DFT results

According to PET-OMat-S (machine-learned potential), MoNi3Ag4 intermetallic (space group R3m) has a GH of 35.79 GPa, an aggregate Young's modulus Y (VRH) of 98.66 GPa, a second-order elastic constant C11 of 198.5 GPa, a second-order elastic constant C12 of 134.4 GPa, a second-order elastic constant C13 of 85.13 GPa and a second-order elastic constant C33 of 213.0 GPa.
According to r²SCAN+rVV10, vacancy-ordered double perovskite Cs2SnBr6 (space group Fm-3m) has an electron effective mass of 0.38 m0.
At the DFT-r2SCAN level, Y2(CN2)3 (space group R-3c) shows a calculated density of 2.77 g cm⁻³, an energy relative to competing phases of 6 meV/atom and a cohesive energy Ec of 6.36 eV atom⁻¹.
At the MACE-MPA-0+D3(BJ) (machine-learned potential) level, HfZr2O6 (hafnium zirconium oxide) (space group P-31m) shows an E_f of -3.50 eV atom⁻¹.
According to DFT-r2SCAN, Pd2Pt3Al2 intermetallic (space group C2/m) has an incompressibility of 149 GPa.
At the DFT-r2SCAN level, K2SnS6O21 (space group P-3) shows an electron effective mass of 3.60 m0.
At the DFT-HSE06 level, a Mg atom occupying a Ga lattice site (Mg_Ga) in La2GaN3 (lanthanum gallium nitride) (space group C2/c) (remark: further charges may be stable) shows a charge-state transition level (−/0) referenced to the VBM of 0.19 eV and a charge-state transition level (−/0) under the CBM of 2.44 eV.
At the DFT-r2SCAN level, LiCu2SbS4 (space group I-42m) (300 K) shows a frequency below which phonons contribute 50% of κL of 33 1/cm and a frequency below which phonons contribute 90% of κL of 61 1/cm.
According to DFT-r2SCAN, BaCu6Sn2 intermetallic (space group P4/mmm) has a ρλ product along the least favorable axis of 18.1 ×10⁻¹⁶ Ω m².
At the DFT-r2SCAN level, Cr2MnAl intermetallic (space group P4mm) shows a DOS at the Fermi level of 0.58 per eV per atom.
According to DFT-r2SCAN, Li2AgCl3 (lithium silver chloride) (space group Fdd2) has a conduction-band effective mass along a of 0.49 m0, an electron effective mass along the b axis of 0.51 m0 and an electron effective mass along c of 0.51 m0.
According to rSCAN, MgIrZn (space group Imma) (remark: doubtful: it includes the strain energy of another functional's geometry) has an E_f of -0.40 eV atom⁻¹.